r2SCAN gives YSc2Cu9 (R-3m) an absorptive part ε_2 of the interband dielectric function averaged from 800 to 2500 nm of 45.

r2SCAN predicts that NiIrGe2 (P21/m) has an absorptive part ε_2 of the interband dielectric function averaged from 800 to 2500 nm of 32.

r2SCAN predicts that Ta2NiGe (P21/m) has an absorptive part ε_2 of the interband dielectric function averaged from 800 to 2500 nm of 32.

r2SCAN gives La2FeAgC (P4/mmm) an absorptive part ε_2 of the interband dielectric function averaged from 800 to 2500 nm of 27.

r2SCAN gives URuAl (P-62m) an absorptive part ε_2 of the interband dielectric function averaged from 800 to 2500 nm of 49.

r2SCAN gives Ti6CN3 (P21/m) an absorptive part ε_2 of the interband dielectric function averaged from 800 to 2500 nm of 37.

r2SCAN gives Pd2CuZn (P4/mmm) an absorptive part ε_2 of the interband dielectric function averaged from 800 to 2500 nm of 28.

r2SCAN predicts that CaVMnP2 (I-4m2) has an absorptive part ε_2 of the interband dielectric function averaged from 800 to 2500 nm of 15.

r2SCAN predicts that Zr2Ir2In (P4/mbm) has an absorptive part ε_2 of the interband dielectric function averaged from 800 to 2500 nm of 45.

r2SCAN predicts that Ca3LaAl8 (P3m1) has an absorptive part ε_2 of the interband dielectric function averaged from 800 to 2500 nm of 47.

r2SCAN gives CaAuZnGe2 (I-4m2) an absorptive part ε_2 of the interband dielectric function averaged from 800 to 2500 nm of 16.

r2SCAN predicts that Sr2Ca3Ga5Si5 (P-6m2) has an absorptive part ε_2 of the interband dielectric function averaged from 800 to 2500 nm of 14.

r2SCAN predicts that RuSbTe (Pmn21) has an absorptive part ε_2 of the interband dielectric function averaged from 800 to 2500 nm of 6.7.

r2SCAN gives Zr2AlSi (Amm2) an absorptive part ε_2 of the interband dielectric function averaged from 800 to 2500 nm of 21.

r2SCAN predicts that Cu3Ag5 (P4mm) has an absorptive part ε_2 of the interband dielectric function averaged from 800 to 2500 nm of 9.7.

r2SCAN gives CaAu2P (Cm) an absorptive part ε_2 of the interband dielectric function averaged from 800 to 2500 nm of 6.1.

r2SCAN gives Y3RuCu2 (P4/mmm) an absorptive part ε_2 of the interband dielectric function averaged from 800 to 2500 nm of 27.

r2SCAN predicts that BaMg2RuGa (P4/mmm) has an absorptive part ε_2 of the interband dielectric function averaged from 800 to 2500 nm of 8.6.

r2SCAN predicts that BaGaAl (P4/nmm) has an absorptive part ε_2 of the interband dielectric function averaged from 800 to 2500 nm of 19.

r2SCAN predicts that V2Ru3Pt (I41/amd) has an absorptive part ε_2 of the interband dielectric function averaged from 800 to 2500 nm of 77.

r2SCAN predicts that ScAg2Ga (P63/mmc) has an absorptive part ε_2 of the interband dielectric function averaged from 800 to 2500 nm of 29.

r2SCAN predicts that ScRh2Cu (P4/mmm) has an absorptive part ε_2 of the interband dielectric function averaged from 800 to 2500 nm of 34.

r2SCAN predicts that Ca4AlSi3 (Pmm2) has an absorptive part ε_2 of the interband dielectric function averaged from 800 to 2500 nm of 8.6.

r2SCAN gives V2Rh5Ir (Amm2) an absorptive part ε_2 of the interband dielectric function averaged from 800 to 2500 nm of 49.

r2SCAN predicts that Ti2Ru3Ge (Cmmm) has an absorptive part ε_2 of the interband dielectric function averaged from 800 to 2500 nm of 16.

r2SCAN predicts that Ag12Zn3In (P4/mmm) has an absorptive part ε_2 of the interband dielectric function averaged from 800 to 2500 nm of 23.

r2SCAN+rVV10 gives RbLuCuTe3 (Cmcm) an absorptive part ε_2 of the interband dielectric function averaged from 800 to 2500 nm of 6.4.

r2SCAN gives Ca6Cu2Si7 (C2/m) an absorptive part ε_2 of the interband dielectric function averaged from 800 to 2500 nm of 15.

r2SCAN gives Ba2AgZn4Ge3 (P-4m2) an absorptive part ε_2 of the interband dielectric function averaged from 800 to 2500 nm of 23.

r2SCAN+rVV10 predicts that La4NiBi2 (I4/mmm) has an absorptive part ε_2 of the interband dielectric function averaged from 800 to 2500 nm of 22.

r2SCAN predicts that NiPdSi2 (P21/m) has an absorptive part ε_2 of the interband dielectric function averaged from 800 to 2500 nm of 18.

r2SCAN gives TiRu4Al3 (I4/mmm) an absorptive part ε_2 of the interband dielectric function averaged from 800 to 2500 nm of 23.